First-principles data

Crystal & Symmetry & Case & Method & Result & experiment \\
\hline
rhombohedral CrMo2O6V & R3, #146 & - & r2SCAN+U & constant-volume heat capacity at 50 K 15 J/(mol K); constant-volume heat capacity at 100 K 60 J/(mol K); constant-volume heat capacity at 200 K 142 J/(mol K); constant-volume heat capacity at 298 K 187 J/(mol K); constant-volume heat capacity at 600 K 231 J/(mol K); constant-volume heat capacity at 1000 K 242 J/(mol K) & - \\
CoMnO$_4$ & Pmc2$_1$, #26 & - & r2SCAN+U+rVV10 & phonon entropy S$_{ph}$(50 K) 3.6 J/(mol K); phonon entropy S$_{ph}$(100 K) 13.8 J/(mol K); phonon entropy S$_{ph}$(200 K) 45.0 J/(mol K); phonon entropy S$_{ph}$(298 K) 79.8 J/(mol K); phonon entropy S$_{ph}$(600 K) 163.8 J/(mol K); phonon entropy S$_{ph}$(1000 K) 235.8 J/(mol K) & - \\
VRh$_3$ & Pm$\bar{3}$m, #221 & +1.5% [111] uniaxial strain, lateral dimensions fixed & PBEsol+DMFT & linear specific heat coefficient γ 6.628 mJ/(mol K²) & - \\
FeB-type hafnium monosilicide (HfSi) & Pnma, #62 & - & PET-OMAD-S (machine-learned potential) & lowest Γ-point phonon frequency excluding acoustic modes (imaginary reported as negative) 109.2 1/cm; orientation-averaged linear thermal expansion coefficient α$_L$(300 K) 8.341 ppm/K; average Grüneisen parameter at 300 K 1.628; heat capacity at constant pressure (300 K) 45.02 J/(mol K); entropy S at T = 298.15 K 56.38 J/(mol K) & - \\
face-centered cubic actinium (Ac) & - & - & r²SCAN & energy above hull (E$_{hull}$) 18 meV atom⁻¹; crystal binding energy relative to isolated atoms 3.52 eV/atom; total DOS at the Fermi energy 1.91 per eV per atom; bare Sommerfeld coefficient 4.51 mJ/(mol K²); ρ$_{calc}$ 8.15 g/cm³; formation energy with SOC 0.000 eV/atom & Ac (fcc, Fm-3m): density 10.07 g/cm³ (298 K, X-ray) \\
YBi2O4Te & P4/mmm & - & r²SCAN & energy above hull (E$_{hull}$) 6 meV atom⁻¹; crystal binding energy relative to isolated atoms 4.72 eV/atom; total DOS at the Fermi energy 0.13 per eV per atom; bare Sommerfeld coefficient 2.40 mJ/(mol K²); ρ$_{calc}$ 7.69 g/cm³; formation energy with SOC -1.829 eV/atom & - \\
Ga$_2$AlTe$_3$ & C2/m, #12 & - & r2SCAN+rVV10 & phonon entropy S$_{ph}$(50 K) 40.2 J/(mol K); phonon entropy S$_{ph}$(100 K) 96.0 J/(mol K); phonon entropy S$_{ph}$(200 K) 178.8 J/(mol K); phonon entropy S$_{ph}$(298 K) 233.4 J/(mol K); phonon entropy S$_{ph}$(600 K) 334.8 J/(mol K); phonon entropy S$_{ph}$(1000 K) 410.4 J/(mol K) & - \\
Ti$_4$CuAl$_3$(11$\bar{2}$0) surface & R3m, #160 & slab thickness = 4.3 Å & PBEsol+DMFT & linear specific heat coefficient γ 29.120 mJ/(mol K²) & - \\
Y$_4$BeI$_5$ & C2/m, #12 & - & r2SCAN+rVV10 & energy above hull (E$_{hull}$) 0.0 meV atom⁻¹; crystal binding energy relative to isolated atoms 4.01 eV/atom; total DOS at the Fermi energy 0.31 per eV per atom; bare Sommerfeld coefficient 7.3 mJ/(mol K²); ρ$_{calc}$ 5.12 g/cm³; formation energy with SOC -1.144 eV/atom & - \\
Sc3InN4 & P4/nmm & - & PET-MAD, harmonic, on a structure that the potential relaxed and DFT didn't & MLIP ratio of the top to the bottom of the first phonon gap (1 if gapless) 1; MLIP zero-point energy E$_{ZPE}$ 65.4 meV atom⁻¹; vibrational entropy at 298 K from a machine-learning potential 139.2 J/(mol K) & - \\
Bi$_3$Te$_2$Se$_2$ & C2/m, #12 & - & r2SCAN+rVV10 & energy above hull (E$_{hull}$) 136 meV atom⁻¹; crystal binding energy relative to isolated atoms 2.79 eV/atom; total DOS at the Fermi energy 0.36 per eV per atom; bare Sommerfeld coefficient 6.02 mJ/(mol K²); ρ$_{calc}$ 7.19 g/cm³; formation energy with SOC -0.155 eV/atom & - \\
La$_3$AlGe & C2/m, #12 & - & r²SCAN & energy above hull (E$_{hull}$) 79 meV atom⁻¹; crystal binding energy relative to isolated atoms 4.42 eV/atom; total DOS at the Fermi energy 0.50 per eV per atom; bare Sommerfeld coefficient 5.85 mJ/(mol K²); ρ$_{calc}$ 5.62 g/cm³ & - \\